We ran r2SCAN on B4 Ru1 W1 in P6̄m2 and found that its mass density is 9.88 g cm⁻³, its energy of cohesion is 6.82 eV/atom and its electronic DOS g(E_F) is 0.33 per eV per atom.